We ran PET-OMat-S (machine-learned potential) on Al$_2$NiPd$_6$ (Fmmm, #69) and found that its unit cell volume (36 atoms) is 516.7 Å³.
We ran DFT (r2SCAN) on CaFeO2 (P-421m) and found that its unit cell volume is 99.76 Å³ and its number of formula units Z is 2.
When C30H22Br8Cd2N4O12 (P-1) is calculated with r2SCAN+rVV10, the unit cell volume is 945.4 Å³ and the number of atoms in the cell is 78.
We ran DFT (r2SCAN) on AuBa$_2$Sb (P4/mmm, #123) and found that its cell volume (Z = 1) is 141.6 Å³.
When F$_3$FeFr (C2/c, #15) is calculated with r2SCAN+U, the unit-cell volume is 386.4 Å³ and the number of formula units Z is 4.
When Ag4CuNiIn2 (Pmm2) is calculated with vdW-DF-C09, the cell volume is 132.0 Å³ and the number of atoms in the cell is 8.
We ran DFT (PBEsol) on Pd2Ni13 (P-1) and found that its cell volume V is 165.2 Å³ and its number of formula units Z is 1.
We ran DFT (PBEsol) on Al$_2$Co$_2$Pb (P$\bar{3}$m1, #164) and found that its volume of the conventional unit cell is 76.30 Å³ and its number of formula units Z is 1.
We ran HSE06+D3 on alpha-sulphur and found that its unit-cell volume (128 atoms) is 3133 Å³.
When Fe3Si (Pm-3m) is calculated with SevenNet-0 (machine-learned potential), the cell volume V is 45.20 Å³ and the number of atoms in the cell is 4.
When As$_4$Ga$_4$HgS (Cm, #8) is calculated with r2SCAN+rVV10, the unit cell volume (Z = 2) is 460.8 Å³.
We ran r2SCAN+U on Ni$_{15}$O$_{24}$Ti$_4$ (P$\bar{3}$m1, #164) and found that its unit cell volume is 433.9 Å³ and its number of atoms in the cell is 43.
We ran r2SCAN+D3(BJ)-ATM on CdMg$_2$S$_5$Zn$_2$ (I$\bar{4}$m2, #119) and found that its unit-cell volume (20 atoms) is 432.6 Å³.
We ran Stillinger-Weber (force field) on Cd$_2$SSe (Pmn2$_1$, #31) and found that its cell volume is 209.8 Å³ and its number of formula units Z is 2.
When CSb$_7$ (R3m, #160) is calculated with r2SCAN+rVV10, the unit cell volume (hexagonal axes, Z = 3) is 690.0 Å³ and the volume per atom is 28.75 Å³.
When HfN$_4$Ti$_2$Zr (R$\bar{3}$m, #166) is calculated with DFT (r2SCAN), the volume of the conventional unit cell (hexagonal axes) is 256.8 Å³ and the number of formula units Z is 3.
When Mg$_2$Sc$_3$Zr (P4/mmm, #123) is calculated with PET-MAD-S 1.6 (machine-learned potential), the volume of the conventional unit cell (Z = 1) is 143.2 Å³.
We ran r2SCAN+D3(BJ)-ATM on BaO$_8$S$_2$Sr (P$\bar{3}$m1, #164) and found that its unit-cell volume (12 atoms) is 201.6 Å³.
We ran WC on Hg$_4$SSe$_2$Te (I$\bar{4}$2m, #121) and found that its unit cell volume (16 atoms) is 481.3 Å³ and its volume per atom is 30.08 Å³.
When Ge$_4$Rh$_4$U$_3$ (Immm, #71) is calculated with DFT (PBEsol), the unit cell volume is 381.7 Å³ and the number of atoms in the cell is 22.
We ran r2SCAN+U on Fe$_2$O$_3$ (iron sesquioxide) (Pmma, #51) and found that its cell volume V is 445.6 Å³ and its number of atoms in the cell is 40.
We ran r2SCAN+rVV10 on telluronevskite (Bi$_3$Se$_2$Te) and found that its unit cell volume is 378.7 Å³ and its number of formula units Z is 2.
We ran hybrid DFT (HSE06) on La$_4$O$_9$Sr$_3$ (Cc, #9) and found that its volume of the unit cell is 1041 Å³ and its number of atoms in the cell is 64.
When ScAgO3 (P63cm) is calculated with DFT (LDA), the cell volume is 357.0 Å³ and the number of atoms in the cell is 30.
We ran DFT (r2SCAN) on Al$_3$CoHf$_2$ (Cmmm, #65) and found that its cell volume is 196.1 Å³ and its number of atoms in the cell is 12.
We ran PET-OMat-S (machine-learned potential) on WNi3In2 (P4/mmm) and found that its cell volume V is 88.43 Å³ and its number of atoms in the cell is 6.
When Li2CoGeO4 (Pc) is calculated with r2SCAN+U, the cell volume V (16 atoms) is 173.9 Å³ and the volume per atom is 10.87 Å³.
When Cl$_6$KRbSr$_2$ (Cmmm, #65) is calculated with DFT (r2SCAN), the unit-cell volume is 671.3 Å³ and the number of formula units Z is 2.
When Cd$_4$Mg$_2$S$_3$Se$_3$ (P3m1, #156) is calculated with MACE-MPA-0 (machine-learned potential), the unit cell volume is 326.8 Å³ and the number of atoms in the cell is 12.
We ran DFT (r2SCAN) on LiPt$_7$ (Fm$\bar{3}$m, #225) and found that its unit cell volume (32 atoms) is 473.6 Å³.
When FK$_2$N$_2$ (C2/m, #12) is calculated with DFT (LDA), the unit-cell volume (10 atoms) is 165.6 Å³.
When B$_6$Co$_2$Gd (Immm, #71) is calculated with DFT (r2SCAN), the volume of the conventional unit cell (Z = 2) is 159.1 Å³ and the volume per atom is 8.840 Å³.